* Be1 Hg1 Se2 (I-42d), (1 1 0) facet: HSE06, as a correction to r²SCAN+rVV10 surface HSE06 ionisation potential (IP) 6.05 eV, surface electron affinity χ calculated with HSE06 4.15 eV
* RbMgAs (P4/nmm), (001) surface: HSE06, as a correction to r²SCAN+rVV10 surface HSE06 ionisation potential (IP) 1.94 eV, surface hybrid-functional (HSE06) electron affinity at the most stable facet 0.07 eV
* Bi2 Mg1 O6 (P-31m), (0001) facet: HSE06, as a correction to r²SCAN+rVV10 surface HSE06 ionisation potential (IP) 9.26 eV, surface hybrid-functional (HSE06) electron affinity at the most stable facet 7.20 eV
* Cl3 Ga1 (P21/c), (1 0 0) facet, against: GaAs: HSE06, as a correction to r²SCAN+rVV10 (remark: about 0.4 eV less on a face of like energy) surface HSE06 ionisation potential (IP) 9.05 eV, surface electron affinity χ calculated with HSE06 3.66 eV
* B6 O12 Pu1 (R-3), (0001) facet: HSE06, as a correction to r²SCAN+rVV10 surface HSE06 ionisation potential (IP) 8.51 eV, surface hybrid-functional (HSE06) electron affinity at the most stable facet 6.05 eV
* Ni1 O7 Tc1 V1 (P213), (1 1 0) facet: HSE06, as a correction to r²SCAN+U+rVV10 surface HSE06 ionisation potential (IP) 8.36 eV, surface hybrid-functional (HSE06) electron affinity at the most stable facet 5.56 eV
* La6 O12 W1 (R-3), (0001) facet, against: Si: HSE06, as a correction to r²SCAN+rVV10 surface HSE06 ionisation potential (IP) 6.41 eV, surface electron affinity χ calculated with HSE06 1.85 eV
* beta-Al2TiO5 (Cmcm), (011) surface: HSE06, as a correction to r²SCAN+rVV10 surface HSE06 ionisation potential (IP) 7.81 eV, surface hybrid-functional (HSE06) electron affinity at the most stable facet 3.06 eV